First-principles data

With WC, we obtain for fcc Pd a unit cell volume (4 atoms) of 58.77 Å³.

Calculations on inverse spinel CuFe2O4 (Imma) with DFT (r2SCAN) yield a unit cell volume of 292.9 Å³ and a number of formula units Z of 4.

Calculations on MgZnSe2 (I-42d) with WC yield a unit cell volume of 399.3 Å³ and a number of formula units Z of 4.

With HSE06+D3, we obtain for AgCd2InS4 (Cm) a unit cell volume of 385.9 Å³ and a number of atoms in the cell of 16.

Calculations on LiPt2 (Fd-3m) with PET-OMat-S (machine-learned potential) yield a unit cell volume of 410.9 Å³ and a number of formula units Z of 8.

Calculations on CaV2O6 (C2/c) with r2SCAN+U yield a unit cell volume (36 atoms) of 575.6 Å³.

With DFT (r2SCAN), we obtain for LuB4 (P4/mbm) a unit cell volume of 195.5 Å³, a number of formula units Z of 4 and a volume per atom of 9.777 Å³.

Calculations on V5Te8 (C2/m) with PET-OMat-S (machine-learned potential) yield a unit cell volume (26 atoms) of 645.5 Å³ and a volume per atom of 24.83 Å³.

With SevenNet-l3i5 (machine-learned potential), we obtain for TiS (P-6m2) a unit cell volume (Z = 1) of 29.80 Å³.

Calculations on Ac2MnMoO6 (P-1) with r2SCAN+U yield a unit cell volume of 137.8 Å³ and a number of atoms in the cell of 10.

Calculations on Y2TaSbO8 (Cm) with MACE-MPA-0 (machine-learned potential) yield a unit cell volume of 324.4 Å³ and a number of atoms in the cell of 24.

With r2SCAN+U, we obtain for Ni2MnTeO6 (R3) a unit cell volume (hexagonal axes, Z = 3) of 325.5 Å³ and a volume per atom of 10.85 Å³.

With DFT (PBEsol), we obtain for Zr4CN (F222) a unit cell volume (24 atoms) of 395.5 Å³.

Calculations on RhCuAl (P4mm) with DFT (r2SCAN) yield a unit cell volume of 152.4 Å³ and a number of atoms in the cell of 12.

Calculations on Zr8CuAgGa2 (P422) with DFT (r2SCAN) yield a unit cell volume of 242.5 Å³, a number of atoms in the cell of 12 and a volume per atom of 20.21 Å³.

With DFT (PBE), we obtain for NaBiS2 (P4/mmm) a unit cell volume of 93.25 Å³ and a number of formula units Z of 1.

Calculations on Lu2Os2O7 (Fd-3m) with DFT (r2SCAN) yield a unit cell volume of 1028 Å³ and a number of formula units Z of 8.

With DFT-LDA, we obtain for AlGa3N4 (Cm) a unit cell volume of 174.2 Å³, a number of formula units Z of 2 and a volume per atom of 10.89 Å³.

With PET-OMat-S (machine-learned potential), we obtain for CePt2Zn3 (P6/mmm) a unit cell volume (6 atoms) of 108.1 Å³.

Calculations on PtSnF6 (R-3) with DFT (r2SCAN) yield a unit cell volume (hexagonal axes) of 344.4 Å³ and a number of atoms in the cell of 24.

With hybrid DFT (HSE06), we obtain for Na4K2I5Cl (C2/m) a unit cell volume of 856.8 Å³ and a number of formula units Z of 2.

With DFT (PBEsol), we obtain for Lu5ScSe4S4 (P1) a unit cell volume of 312.8 Å³ and a number of formula units Z of 1.

With revPBE, we obtain for rhombohedral perovskite KNbO3 a unit cell volume (hexagonal axes, Z = 3) of 207.2 Å³ and a volume per atom of 13.81 Å³.

With r2SCAN+U, we obtain for LaFe4Al3O12 (P1) a unit cell volume of 196.0 Å³, a number of atoms in the cell of 20 and a volume per atom of 9.800 Å³.